Computed values

- nickel(II) oxide (NiO) (Fm-3m, No. 225): harmonic phonons (r²SCAN+U, with PBEsol+U's Born charges) r2SCAN+U top-to-bottom frequency ratio of the first phonon gap (1 if gapless) 1.03, E<sub>ZPE</sub> (r²SCAN+U) 60.5 meV per atom, vibrational entropy at 298 K (r2SCAN+U) 37.0 J/(mol K), r2SCAN+U harmonic constant-volume heat capacity at 298 K 40.2 J/(mol K); vs experimental value: standard entropy = 9.1 cal/(mol K) (298 K, nonstoichiometric compound), heat capacity = 44.3 J/(mol K) (298 K)
- HfAuAl (P6<sub>3</sub>mc, No. 186), element: Au: r²SCAN, harmonic ω<sub>upper</sub>/ω<sub>lower</sub> of the lowest phonon gap (r2SCAN, 1 if none) 1.68, zero-point energy (r2SCAN) 31.3 meV per atom, r2SCAN phonon entropy S<sub>ph</sub>(298 K) 105.3 J/(mol K), gold phonon band centre ω<sub>av</sub> (r2SCAN) 101 cm⁻¹, r²SCAN average force constant of gold 139 N/m
- CsCd4As3 (P4/mmm), element: Cs: PET-MAD, harmonic, at constant volume, on a structure that the potential relaxed and DFT didn't harmonic vibrational heat capacity at T = 298 K using a machine-learning force field (MLFF) 195.2 J/(mol K)
- magnesium germanium nitride (MgGeN2) (R3m, No. 160): DFT (PBEsol) S_298.15 60.24 J/(mol K)
- InAl<sub>3</sub>P<sub>4</sub> (P-4m2, No. 115): DFT (PBEsol) lowest zone-center optical phonon frequency (negative if imaginary) 75.95 cm⁻¹, average linear thermal expansion coefficient at 300 K 3.305 ×10⁻⁶ K⁻¹, Grüneisen coefficient at a temperature of 300 K 0.496, constant-pressure heat capacity (Cp) at 300 K 169.68 J/(mol K), S_298.15 191.76 J/(mol K)
- Sr2AsF (Pmmn): PET-MAD, harmonic (on a structure that the potential relaxed and DFT didn't) MLIP ratio of the top to the bottom of the first phonon gap (1 if gapless) 1, zero-point energy from a machine-learned potential 26.7 meV per atom, S<sub>vib</sub> (298 K, MLIP) 148.0 J/(mol K), harmonic vibrational heat capacity at T = 298 K using a machine-learning force field (MLFF) 95.2 J/(mol K)
- rock salt silver(I) bromide (AgBr), at 6 gigapascals: DFT (PBEsol) average linear thermal expansion coefficient at 300 K 14.45 ×10⁻⁶ K⁻¹, Grüneisen coefficient at a temperature of 300 K 1.853, constant-pressure heat capacity (Cp) at 300 K 50.00 J/(mol K), S_298.15 94.42 J/(mol K); vs experimental value: AgBr (Fm-3m) at ambient pressure: Grüneisen parameter = 2.05 (298 K), heat capacity = 52.38 J/(mol K) (298 K), standard entropy = 25.6 cal/(mol K) (298.15 K); AgBr (cubic, Fm-3m) at ambient pressure: linear thermal expansion coefficient = 35 10⁻⁶/K (350 K)
- SrHgS2 (C2/m), element: Sr: r²SCAN, harmonic ω<sub>upper</sub>/ω<sub>lower</sub> of the lowest phonon gap (r2SCAN, 1 if none) 1.4, zero-point energy (r2SCAN) 28.6 meV per atom, r2SCAN phonon entropy S<sub>ph</sub>(298 K) 160.8 J/(mol K), harmonic heat capacity at 298 K by r2SCAN 93.6 J/(mol K), strontium phonon band centre ω<sub>av</sub> (r2SCAN) 112 cm⁻¹
- TiTcRuSb (P4/nmm, No. 129), element: Sb: PBEsol, harmonic, at constant volume PBEsol harmonic phonon heat capacity C<sub>V</sub> at 298 K 92.4 J/(mol K)
- hexagonal silver(I) oxide (Ag2O): DFT (PBEsol) S_298.15 107.13 J/(mol K); vs experimental value: Ag2O (Pn-3m): standard entropy = 121.3 J/(mol K) (298.15 K)
- Na<sub>4</sub>P<sub>2</sub>O<sub>7</sub> (P2<sub>1</sub>2<sub>1</sub>2<sub>1</sub>, No. 19): PET-MAD, harmonic, on a structure that the potential relaxed and DFT didn't MLIP ratio of the top to the bottom of the first phonon gap (1 if gapless) 1.11, zero-point energy from a machine-learned potential 77.2 meV per atom, S<sub>vib</sub> (298 K, MLIP) 268 J/(mol K); vs experimental value: standard entropy = 270.3 J/(mol K) (rhomb, 298 K)
- Nb<sub>3</sub>Ge<sub>2</sub> (P4/mbm, No. 127), element: Ge: a learned potential, harmonic, at constant volume, on a structure that the potential relaxed and DFT didn't harmonic vibrational heat capacity at T = 298 K using a machine-learning force field (MLFF) 115.5 J/(mol K)
- LaTc<sub>4</sub>Si<sub>2</sub> (Cmmm, No. 65): a learned potential, harmonic, on a structure that the potential relaxed and DFT didn't MLIP ratio of the top to the bottom of the first phonon gap (1 if gapless) 1.13, zero-point energy from a machine-learned potential 40.9 meV per atom, S<sub>vib</sub> (298 K, MLIP) 189.0 J/(mol K)
- LaB<sub>2</sub>C<sub>2</sub> (P4/mbm, No. 127): PBEsol, quasi-harmonic to first order, at constant pressure isobaric heat capacity C<sub>p</sub> at 300 K (PBEsol) 73.5 J/(mol K)
- Li<sub>2</sub>SrTe<sub>2</sub> (P-3m1, No. 164), element: Sr: PET-MAD, harmonic (on a structure that the potential relaxed and DFT didn't) MLIP ratio of the top to the bottom of the first phonon gap (1 if gapless) 1.43, zero-point energy from a machine-learned potential 31.0 meV per atom, S<sub>vib</sub> (298 K, MLIP) 180.0 J/(mol K), harmonic vibrational heat capacity at T = 298 K using a machine-learning force field (MLFF) 116.5 J/(mol K), Sr-projected average phonon frequency ⟨ω⟩ (ML potential) 108 cm⁻¹, rms displacement of Sr along one axis at 298 K from a machine-learned potential 0.109 angstrom
- ScWO<sub>4</sub> (Cmmm, No. 65): harmonic phonons (r²SCAN+U, with PBEsol+U's Born charges) average phonon frequency (r2SCAN+U) 376 cm⁻¹, highest r2SCAN+U phonon frequency 861 cm⁻¹, E<sub>ZPE</sub> (r²SCAN+U) 69.8 meV per atom, r2SCAN+U harmonic constant-volume heat capacity at 298 K 112.2 J/(mol K)
- ScGa<sub>2</sub>AlN<sub>4</sub> (Cmmm, No. 65): DFT (PBEsol) lowest zone-center optical phonon frequency (negative if imaginary) 140.4 cm⁻¹, average linear thermal expansion coefficient at 300 K 10.35 ×10⁻⁶ K⁻¹, Grüneisen coefficient at a temperature of 300 K 2.166, constant-pressure heat capacity (Cp) at 300 K 155.12 J/(mol K), S_298.15 137.52 J/(mol K)
- IrPt<sub>3</sub> (Pm-3m, No. 221): DFT (PBEsol) average linear thermal expansion coefficient at 300 K 7.659 ×10⁻⁶ K⁻¹, Grüneisen coefficient at a temperature of 300 K 2.556, constant-pressure heat capacity (Cp) at 300 K 102.24 J/(mol K), S_298.15 156.56 J/(mol K)
- Ag<sub>2</sub>CdSe<sub>2</sub> (P-3m1, No. 164): PBEsol, harmonic top-to-bottom frequency ratio of the lowest-lying gap in the PBEsol phonon spectrum (1 when there is no gap) 1, E<sub>ZPE</sub> from PBEsol phonons 17.3 meV per atom, PBEsol vibrational entropy S<sub>vib</sub> at 298 K 242.5 J/(mol K), PBEsol harmonic phonon heat capacity C<sub>V</sub> at 298 K 122.5 J/(mol K)
- TeO2 (P-421m): a learned potential, harmonic, on a structure that the potential relaxed and DFT didn't MLIP ratio of the top to the bottom of the first phonon gap (1 if gapless) 1.04, zero-point energy from a machine-learned potential 62.7 meV per atom, S<sub>vib</sub> (298 K, MLIP) 72.9 J/(mol K); vs experimental value: TeO2 (P41212): standard entropy = 16.99 cal/(mol K) (298 K)
- zinc-blende ZnSe (F-43m): DFT (LDA) average linear thermal expansion coefficient at 300 K 6.673 ×10⁻⁶ K⁻¹, Grüneisen coefficient at a temperature of 300 K 0.799, constant-pressure heat capacity (Cp) at 300 K 47.32 J/(mol K), S_298.15 70.60 J/(mol K); vs experimental value: linear thermal expansion coefficient = 7 10⁻⁶/K (cubic), Grüneisen parameter = 0.75 (high-temperature value, thermal expansion), heat capacity = 49 J/(mol K) (300 K), standard entropy = 16.8 cal/(mol K) (298 K)
- NaGeO(AsO<sub>4</sub>) (C2/c, No. 15): r²SCAN, harmonic ω<sub>upper</sub>/ω<sub>lower</sub> of the lowest phonon gap (r2SCAN, 1 if none) 1.21, zero-point energy (r2SCAN) 75.1 meV per atom, r2SCAN phonon entropy S<sub>ph</sub>(298 K) 140.0 J/(mol K)
- K<sub>2</sub>NaSb (Cmcm, No. 63), element: Na: PBEsol, harmonic, at constant volume PBEsol harmonic phonon heat capacity C<sub>V</sub> at 298 K 97.6 J/(mol K)
- L12 AgAu<sub>3</sub> (Pm-3m, No. 221): PET-OMAD-S (machine-learned potential) average linear thermal expansion coefficient at 300 K 15.99 ×10⁻⁶ K⁻¹, Grüneisen coefficient at a temperature of 300 K 2.891, constant-pressure heat capacity (Cp) at 300 K 101.88 J/(mol K), S_298.15 184.24 J/(mol K)
- zinc blende boron arsenide (BAs): DFT (PBEsol) average linear thermal expansion coefficient at 300 K 3.974 ×10⁻⁶ K⁻¹, Grüneisen coefficient at a temperature of 300 K 0.805, constant-pressure heat capacity (Cp) at 300 K 34.38 J/(mol K), S_298.15 31.54 J/(mol K); vs experimental value: linear thermal expansion coefficient = 4.2 10⁻⁶/K (298 K, X-ray diffraction), Grüneisen parameter = 0.84 (300 K, from expansion and specific heat), heat capacity = 31.4 J/(mol K) (zincblende, 300 K), standard entropy = 31.5 J/(mol K) (298 K)
- MoBeB (I4<sub>1</sub>md, No. 109): PBEsol, quasi-harmonic to first order, at constant pressure isobaric heat capacity C<sub>p</sub> at 300 K (PBEsol) 50.7 J/(mol K)
- FrLaO<sub>2</sub> (P6<sub>3</sub>/mmc, No. 194): r²SCAN, harmonic ω<sub>upper</sub>/ω<sub>lower</sub> of the lowest phonon gap (r2SCAN, 1 if none) 1, zero-point energy (r2SCAN) 34.2 meV per atom, r2SCAN phonon entropy S<sub>ph</sub>(298 K) 140.0 J/(mol K)
- cesium hexaiodotellurate (Cs2TeI6) (Fm-3m, No. 225): r²SCAN+rVV10, harmonic ω<sub>upper</sub>/ω<sub>lower</sub> of the lowest phonon gap (r2SCAN, 1 if none) 1.5, zero-point energy (r2SCAN) 12.2 meV per atom, r2SCAN phonon entropy S<sub>ph</sub>(298 K) 524.7 J/(mol K)
- samarium niobate (SmNbO4) (I4<sub>1</sub>/amd, No. 141): a learned potential, quasi-harmonic to first order, at constant pressure, on a structure that the potential relaxed and DFT didn't constant-pressure heat capacity at 300 K from a machine-learning potential 117.0 J/(mol K)
- Pd<sub>3</sub>Rh (Pm-3m, No. 221): PET-OMAD-S (machine-learned potential) average linear thermal expansion coefficient at 300 K 10.83 ×10⁻⁶ K⁻¹, Grüneisen coefficient at a temperature of 300 K 2.466, constant-pressure heat capacity (Cp) at 300 K 97.20 J/(mol K), S_298.15 135.48 J/(mol K)
- KSmTe<sub>2</sub> (R-3m, No. 166): self-consistent phonons (a learned potential corrected by PBEsol, on DFT's structure as the potential relaxed it when warm) temperature above which SCPH gives no imaginary phonon modes (PBEsol-corrected potential) 0.0 K, static SCPH frequency of the lowest cell-doubling mode at 300 K with a PBEsol-corrected potential 26 cm⁻¹, static SCPH frequency of the lowest Γ-point optical mode at 300 K with a PBEsol-corrected potential 83 cm⁻¹, static SCPH frequency of the lowest Γ-point optical mode (when that mode is polar) at 300 K with a PBEsol-corrected potential 83 cm⁻¹, lowest static phonon frequency in the supercell at 300 K from SCPH with a PBEsol-corrected machine-learning potential 26 cm⁻¹, vibrational entropy at 300 K (SCPH, PBEsol-corrected ML potential) 183.6 J/(mol K)
- RuCoAl<sub>2</sub> (P4/mmm, No. 123): DFT (PBEsol) lowest zone-center optical phonon frequency (negative if imaginary) 183.1 cm⁻¹, average linear thermal expansion coefficient at 300 K 8.524 ×10⁻⁶ K⁻¹, Grüneisen coefficient at a temperature of 300 K 1.732, constant-pressure heat capacity (Cp) at 300 K 90.08 J/(mol K), S_298.15 93.68 J/(mol K)